When the vanadium selenide V5Se4 in C2/m, no. 12 is calculated with r2SCAN, the rms displacement along one axis at 0 K (V) is 0.043 Å and the rms displacement along one axis at 0 K (Se) is 0.039 Å. We ran r²SCAN+rVV10 shifted to the HSE06 gap on the cesium thallium palladium chloride CsTlPdCl4 in Pmmm, no. 47 and found that its refractive index at 589 nm (along a) is 1.76, its refractive index at 589 nm (along b) is 1.95 and its refractive index at 589 nm (along c) is 1.92. When the NiB/Cd2SeTe(001) interface is calculated with r2SCAN, the interface energy is 1.02 J/m². When tau-Ta2Ni21B6 is calculated with r2SCAN, the mean Bader charge (Ta) is 1.46 e, the mean Bader charge (Ni) is -0.06 e and the mean Bader charge (B) is -0.28 e. When the yttrium copper manganese sulfide Y4Cu6MnS10 in P-1, no. 2 is calculated with r²SCAN shifted to the HSE06 gap, the refractive index at long wavelengths is 2.81, the electronic permittivity is 7.89, the refractive index at 589 nm is 3.09, the birefringence at long wavelengths is 0.091, the birefringence at 589 nm is 0.134 and the onset of direct absorption at 1 per μm is 2.58 eV. We ran r²SCAN+rVV10 on C34H30N2NiO12 in P-1, no. 2 and found that its hole mass (at 11° from [01−1]) is 18 m_e. When chalcopyrite AgGaS2 in I-42d is calculated with GW (G0W0 from r²SCAN), the computed band gap is 2.36 eV. When it is measured, the band gap is 2.7 eV. When Ba5Si2N6 in P212121, no. 19 is calculated with r2SCAN, the elastic constant (C44) is 21.7 GPa, the elastic constant (C55) is 23.5 GPa and the elastic constant (C66) is 28.2 GPa. When ZnNiPdF6 in P-31c is calculated with r²SCAN+U, the Curie temperature is 89 K, the mean field temperature is 131 K, the Curie Weiss temperature is -156 K and the magnon bandwidth is 37 meV. When the magnesium mercury telluride Mg3HgTe4 in P-43m, no. 215 is calculated with r²SCAN+rVV10, the electron density of states mass is 0.20 m_e, the effective density of conduction states at 300 K is 2.3e+18 per cm³, the distance to the next conduction band is 1.45 eV, the hole mass is 0.83 m_e, the hole density of states mass is 2.9 m_e and the effective density of valence states at 300 K is 1.2e+20 per cm³. When the Cl_{O} defect in Lu6Ge4O17 in P2/c, no. 13 (Wyckoff site 4g, x = 0.49, y = 0.42, z = 0.61) is calculated with r²SCAN with HSE06 band edges, the transition level above valence band (+1/-1) is 4.14 eV. When CoRh2 intermetallic in P4/nmm, no. 129 is calculated with r2SCAN, the nearest neighbours (Co–Co) is 2.40 Å, the nearest neighbours (Co–Rh) is 2.58 Å and the nearest neighbours (Rh–Rh) is 2.67 Å. When the nickel palladium thallium hydride NiPd11Tl4H3 in Pmmm, no. 47 is calculated with r²SCAN+DMFT at 600 K with a fixed double counting, the magnetic ions' share of the states at the poorer edge of the gap by DMFT, taken as 0 if there is no gap or a wide band sets it is 0.00 %. We ran r²SCAN+rVV10 on the lead aluminum chloride PbAl2Cl8 in C2/c, no. 15 and found that its electron density of states mass is 3.7 m_e, its effective density of conduction states at 300 K is 1.8e+20 per cm³, its distance to the next conduction band is 0.00 eV, its hole mass is 5.6 m_e, its hole density of states mass is 5.7 m_e and its effective density of valence states at 300 K is 3.4e+20 per cm³. When the strontium iridium germanide Sr2Ir3Ge5 in Ibam, no. 72 is calculated with r2SCAN, the volume is 19.0 Å³ per atom. When the potassium europium bromide K6EuBr8 in Fm-3m, no. 225 is calculated with r²SCAN+rVV10, the formation energy is -2.04 eV per atom. When Pm-3m KTaO3(110) on a P4/nmm BaHfN2(001) substrate, fit 2 is calculated with r²SCAN+rVV10 with HSE06 band edges, the valence offset (film less substrate) is -3.54 eV and the conduction offset (film less substrate) is -2.25 eV. When BaLu2ZnO5 in Pnma is calculated with r2SCAN, the computed band gap is 3.54 eV. We ran r2SCAN on Pb(N3)Br in Pnma, no. 62 and found that its nearest neighbours (N–N) is 1.15 Å, its nearest neighbours (Pb–N) is 2.65 Å and its nearest neighbours (Pb–Br) is 3.01 Å. We ran r²SCAN+rVV10 with HSE06 band edges on P63/mmc YSF(0001) on an I4/mmm Ba2PbO4(112) substrate and found that its valence offset (film less substrate) is 1.21 eV and its conduction offset (film less substrate) is 2.34 eV. We ran HSE06 on the neutral Ni_{Ge} defect in strontium nickel germanide Sr2NiGe in R3m, no. 160 (28 atoms per supercell) and found that its density of states within about 0.4 eV of the Fermi level is 0.612 states/eV per atom. We ran r2SCAN on PbBrF in P4/nmm, no. 129 and found that its rms displacement at 298 K (Pb, c) is 0.152 Å, its rms displacement at 298 K (Pb, perpendicular to c) is 0.128 Å, its rms displacement at 298 K (Br, c) is 0.135 Å, its rms displacement at 298 K (Br, perpendicular to c) is 0.123 Å, its rms displacement at 298 K (F, c) is 0.131 Å and its rms displacement at 298 K (F, perpendicular to c) is 0.125 Å. When K2NaZnB5O10 in C2/c, no. 15 is calculated with r2SCAN, the hole mass (at 3° from a) is 6.9 m_e, the hole mass (along b) is 8.6 m_e and the hole mass (at 3° from the normal to the ab plane) is 47 m_e. We ran r2SCAN on the hafnium zirconium nitride HfZr2N3 in P-3m1, no. 164 and found that its states at the Fermi level is 0.32 per eV per atom. When AuZnIn2 intermetallic in Amm2, no. 38 is calculated with r2SCAN, the interband ε2 (3 eV) is 7.2 and the interband ε2 (5 eV) is 2.3. When Ag2CdSnTeS2Se in Cm, no. 8 is calculated with r2SCAN, the formation energy is -0.38 eV per atom. When BaIn2Sn2As2 in R-3m is calculated with r²SCAN+rVV10, the density is 5.72 g/cm³, the energy above competing phases is 21 meV/atom, the cohesive energy is 3.49 eV/atom and the states at Fermi level is 0.01 per eV per atom. We ran HSE06 on K4AgAt3 in Cmmm, no. 65 and found that its computed least direct gap is 2.23 eV, its computed band gap with spin-orbit coupling is 2.20 eV and its computed least direct gap with spin-orbit coupling is 2.20 eV. We ran r2SCAN on Sc5Sb3N in P63/mcm, no. 193 and found that its magnetisation is 0.057 T and its spin polarisation at Fermi level is 21 %. We ran r2SCAN on V4SnSiC2 in P-6m2, no. 187 and found that its states at Fermi level with spin-orbit coupling is 0.63 per eV per atom. When the sodium thorium plutonium nitride Na3Th2PuN6 in C2/m, no. 12 is calculated with r2SCAN, the electrons per atom (filled shells, Th 6d) is 1.8, the band centre from the valence band top (filled shells, Th 6d) is -2.50 eV, the electrons per atom (filled shells, Th 5f) is 0.7, the band centre from the valence band top (filled shells, Th 5f) is -1.48 eV, the electrons per atom (filled shells, Pu 6d) is 1.9 and the band centre from the valence band top (filled shells, Pu 6d) is -2.91 eV. We ran r²SCAN+rVV10 with HSE06 band edges on the V_{Sc} defect in rubidium yttrium scandium telluride Rb2YScTe4 in P2/m, no. 10 (growth conditions most conducive to defect formation) (remark: further charges may be stable) and found that its formation energy with Fermi level in mid gap is 1.83 eV.